MS1 predicts that InGa₂AlN₂P₂ [Pm, #6] has a ΔE_mix vs. Amm2 Ga₃AlN₂P₂ and Amm2 In₃AlN₂P₂ of 15.31 meV per atom.